Simulation summary

Q: What does r2SCAN+rVV10 give for K2AgVSe4 in Fddd?
A: The unit cell volume is 1793 Å³ and the number of atoms in the cell is 64.

Task: estimate the OFR2 result for rocksalt NSc in Fm-3m, no. 225.
Answer: unit cell volume (8 atoms) 90.28 Å³